NiMoP2 in #194 / MACE-MPA-0 (machine-learned potential) / unit-cell volume: 106.4 Å³ / number of formula units Z: 2 / volume per atom: 13.30 Å³
ZrIr2SiGe in #107 / r2SCAN / unit-cell volume: 482.2 Å³ / number of atoms in the cell: 30